## 27R-SiC (space group #160), -3% axial strain in the [1-100] direction
r2SCAN0 results
calculated band gap: 3.5 eV
experiment: unstrained SiC (phase not stated): band gap 3.26 eV

## BaLaFeSnO6 (space group #7), opposite spins on successive (001) layers
r2SCAN results
calculated band gap: 1.6 eV

## CaCu4Bi2 (space group R-3m)
r2SCAN+SOC results
electronic DOS in a window of about ±0.2 eV centered on the Fermi energy: 0.311 states/eV per atom

## R-3 CaSnO3(10-14) covered by Pm-3m Ba3SnO(100)
r2SCAN+rVV10 results
remark: this method failed a lab check: work of separation
work of separation W_sep: 1.71 J m⁻²

## InAlBP3 (space group #31)
PBEsol results
remark: without LO-TO splitting
ω_max(Γ): 671 cm^-1

## Pb4S3Se (space group C2/m)
r2SCAN results
remark: doubtful
⟨ε_∞⟩: 14.70
mean long-wavelength refractive index: 3.834

## LiZn3Sc2S6 (space group #160)
r2SCAN+rVV10 results
ΔE_f: -1.5 eV per atom

## InCr5Se8 (space group #216)
HSE06 results
calculated band gap: 0.2 eV

## Fe5PtPdNi3 (space group Amm2), (010) surface, 5.4 Å film
r2SCAN results
remark: doubtful
spin polarisation near the Fermi level: -70.97 %

## bulk 2H-WS2, hafnium diffusing interstitially, q = 0
r2SCAN results
remark: In r2SCAN a form with the displaced host atom further from the guest, or the host further rearranged, lies up to 0.2 eV below the lowest compact form; If the spin changes on the way, to 2 unpaired electrons, the barrier in r2SCAN could be as low as 0.64 eV; If the spin changes on the way, to 2 unpaired electrons, the barrier in HSE06 could be as low as 0.69 eV
migration energy barrier E_m parallel to the (0 0 1) plane: 0.77 eV
upper-bound migration barrier for 3D percolation: 1.93 eV

## SnCd3Te4 (space group #121)
LDA results
CBM effective mass: 0.23 m₀

## RuFeIr3, (001) film, film thickness ~10 Å, plane indexed on the ordered lattice, Pd replacing the outermost Ir atoms
PBEsol results
calculated band gap: 0.0 eV

## Rb2Hf3OF12 (space group #166)
r2SCAN results
shear modulus of elasticity: 37.3 GPa
E-modulus: 94.1 GPa
Poisson ratio: 0.26
crystal density: 6.20 g/cm3
bulk modulus of elasticity: 58.9 GPa
universal anisotropy index A^U: 1.3

## Sr6IrPd (space group #12)
r2SCAN+rVV10 results
remark: metallic, and in good metals electrons carry most of the heat
B/G: 1.63
longitudinal sound velocity: 2.85 km/s
transverse sound velocity: 1.66 km/s
average sound speed v_avg: 1.84 km/s
characteristic Debye temperature Θ: 158 K
amorphous limit of the lattice thermal conductivity: 0.29 W/mK

## MnIn2OsO8 (space group Cmmm)
HSE06 results
calculated E_g^dir: 1.17 eV

## VSi2 in contact with Si(001), with interfacial Ir
r2SCAN with HSE06 band edges results
remark: this method failed its lab check
Schottky barrier Φ_n: 0.69 eV
Schottky barrier Φ_p: 0.43 eV

## K6GeBr8 (space group #148)
r2SCAN+rVV10 results
average volume of potassium atoms by Bader partitioning: 21.6 Å3
average volume of germanium atoms by Bader partitioning: 17.9 Å3
average volume of bromine atoms by Bader partitioning: 41.3 Å3

## K3SbSe4 (space group #161)
r2SCAN+rVV10 results
energy above the hull (EAH): 0.0 meV per atom
crystal binding energy relative to isolated atoms: 3.07 eV per atom
crystal density: 3.67 g/cm3
formation enthalpy with spin-orbit coupling: -1.026 eV per atom

## Sr2CuIO6 (space group #87)
r2SCAN results
electronic density of states N(E_F) with SO coupling: 0.10 per eV per atom

## Hf2TaAlB8 (space group #191)
r2SCAN results
electronic density of states N(E_F) with SO coupling: 0.16 per eV per atom
spin-orbit-corrected cohesive energy E_coh: 6.75 eV per atom

## Hf6NiSn2 (space group #189)
r2SCAN results
electronic density of states N(E_F) with SO coupling: 0.65 per eV per atom

## Pd4Se (space group #114)
r2SCAN results
remark: without LO-TO splitting
ω_max(Γ): 218 cm^-1

## MgPtAg (space group #12)
r2SCAN results
electric field gradient V_zz at Mg: -0.61 ×10²¹ V/m²
EFG asymmetry (Mg): 0.37
unsigned quadrupole coupling constant (QCC) of Mg: 2.93 MHz
max. NQR freq. (Mg): 0.857 MHz
electric field gradient V_zz at Ag: -2.05 ×10²¹ V/m²

## Na2InPuF8 (space group #47)
r2SCAN results
energy above the hull (EAH): 35 meV per atom
crystal binding energy relative to isolated atoms: 4.55 eV per atom
crystal density: 5.84 g/cm3
formation enthalpy with spin-orbit coupling: -3.304 eV per atom